Task: estimate the r2SCAN meta-GGA result for Ti2Rh5Ir (Amm2).
Answer: plasma energy 4.82 eV, rms Fermi velocity ⟨v_F²⟩^(1/2) 4.19 ×10⁵ m/s, product of resistivity and mean free path 9.59 ×10⁻¹⁶ Ω m², minimum plasma frequency 4.73 eV, Drude plasma energy (maximum over directions) 4.91 eV and ρ × λ (best axis) 9.00 ×10⁻¹⁶ Ω m²

Task: estimate the r2SCAN+rVV10 result for Mg(0001) [P6₃/mmc]/NdGa₂(101̄1) [P6/mmm].
Answer: W_sep 1.63 J/m^2, minimum distance across the interface d_min 2.71 Å and contact potential difference Φ(Mg) − Φ(NdGa₂) -0.0525 eV